First-principles data

| Formula | Space group | System | Method | Remark | Result |
|---|---|---|---|---|---|
| SiC(110) (F4̄3m) deposited on SrN₂O₆(110) | - | - | r²SCAN+rVV10 with HSE06 band edges | - | valence-band offset (film minus the substrate) 3.81 eV; conduction-band offset (film minus the substrate) 0.256 eV |
| EuF₆In | No. 225 | - | r2SCAN | - | V_zz(In) 0.23 ×10²¹ V/m²; quadrupole asymmetry parameter for indium 0.00; absolute value of eQV_zz/h at the indium nucleus 4.21 MHz; highest ν_NQR(In) 0.702 MHz; V_zz(F) 9.07 ×10²¹ V/m²; quadrupole asymmetry parameter for fluorine 0.03 |
| AlC₃NSn₃ | No. 6 | - | PBEsol | doubtful | mean clamped-ion dielectric constant 8.604; orientationally averaged refractive index in the long-wavelength limit 2.933 |
| Al₄BaO₇ | No. 31 | Cl-on-O substitution (ClO), site 4b at 0.13 0.73 0.83 | r²SCAN with HSE06 band edges | - | (+/-) transition level above the valence band 5.72 eV; (+/-) transition level below the conduction band 0.34 eV |
| Bi2FeO(SeO3)2Cl3 | P21/m | - | r²SCAN+U+rVV10 | - | net magnetization 0.00 μB/atom |
| Co2Sn3Pb | Fmm2 | at 8 GPa | PBEsol | - | lowest zone-centre optic mode frequency (negative when imaginary) 106.5 cm^-1 |
| CsNiHfS3 | Cmcm | - | r2SCAN | - | V_zz(Cs) 10.2 ×10²¹ V/m²; quadrupole asymmetry parameter for cesium 0.65; absolute value of eQV_zz/h at the cesium nucleus 0.843 MHz; highest ν_NQR(Cs) 0.172 MHz; V_zz(Ni) -12.5 ×10²¹ V/m²; quadrupole asymmetry parameter for nickel 0.15 |
| BaHCl(001) with a NbSe₂(0001) overlayer | - | - | r²SCAN+rVV10 | this method failed a lab check: work of separation | work of separation W_sep 0.254 J m-2 |
| ordered CdS₀.₂₅Se₀.₂₅Te₀.₅ | No. 160 | - | LAK | - | calculated energy band gap 0.68 eV |
| xifengite (Fe₅Si₃) | - | Nb-on-Si substitution (NbSi), 1 in 12 | PBEsol+DMFT | doubtful: the cells may differ in a second way, such as a distortion that only some of them made, so their differences needn't come from the stated change | largest long-lived d-shell local moment in the paramagnetic state 1.722 μB; maximum instantaneous local moment of a d shell 2.296 μB |
| manganese metagermanate (MnGeO₃) | No. 61 | - | optB88-vdW | - | formation energy per atom -1.72 eV per atom |
| Mg₃Se₂Te | No. 9 | F-on-Te substitution (FTe) | HSE06 | - | (+/0) donor level above the valence band 2.60 eV; (+/0) donor level below the conduction band 0.65 eV; (0/-) acceptor level above the valence band 2.65 eV; (0/-) acceptor level below the conduction band 0.59 eV |
| C9H10F6O5 | P21 | - | r²SCAN+rVV10 | - | m_h* at 2° from [101] 6.4 mₑ; hole effective mass along [010] 12 mₑ |
| La₂P₃Pt₇Sc | No. 119 | - | r2SCAN | - | La 5d orbital occupancy per atom 2.1; La 5d-band center vs. E_F (occupied states) -3.69 eV; La 4f orbital occupancy per atom 0.2; La 4f-band center vs. E_F (occupied states) -2.65 eV; Sc 3d orbital occupancy per atom 1.8; Sc 3d-band center vs. E_F (occupied states) -3.50 eV |
| CaYbAsBr | R3m | - | r²SCAN+rVV10 | - | ε_1 at 633 nm 6.4; imaginary permittivity ε″ at 633 nm 1.4 |
| CoGa₂Mn | No. 123 | (110) slab | r2SCAN | - | γ_surf 1.41 J m-2 |
| H8NC3Cl | P21/c | -1.2% uniaxial strain along [010] | r2SCAN | - | distance from H to its farthest first-shell neighbor 1.096 Å |
| C₁₂H₉Ag₃As₂N₂O₁₂ | No. 2 | - | r²SCAN+rVV10 | - | exfoliation energy 15.4 meV Å⁻²; exfoliation energy 10 meV per atom; ionization potential (IP) of the isolated layer 5.18 eV; E_vac − E_CBM (monolayer) 4.17 eV |
| Al₂Se₄Sr | No. 66 | - | r²SCAN+rVV10 | - | E_hull 0.0 meV per atom; atomisation energy per atom 4.36 eV per atom; density ρ 4.09 g/cm3 |
| Al₄GeRu₅ | No. 123 | (100) slab, outermost layer 5 Ru, subsurface Al₄Ge | r2SCAN | - | work function Φ 4.20 eV |
| CsCdInAs2 | C2/m | - | r²SCAN+rVV10 shifted to the HSE06 gap | - | long-wavelength index of refraction 3.05; optical permittivity ε_opt 9.29; refractive index at a wavelength of 589 nm 3.50; double refraction at long wavelengths 0.280; birefringence Δn at 589 nm 0.597; direct-transition absorption onset at α = 1 × 10⁴ cm⁻¹ 1.01 eV |
| AlNiPt₆ | No. 69 | - | r2SCAN | - | DOS at the Fermi level 0.79 per eV per atom |
| L12 FeNi₃ | No. 221 | - | r²SCAN0 | - | bulk modulus 190 GPa |
| Cd₂F₈U | No. 121 | - | r²SCAN+U | - | E_hull 33 meV per atom; density ρ 6.29 g/cm3 |